Simulation summary

compound, symmetry, case, theory, Sommerfeld constant [mJ/(mol K²)]
orthorhombic ZnNi5, #65, on the lattice of MgNi5, PBEsol+DMFT, 75.30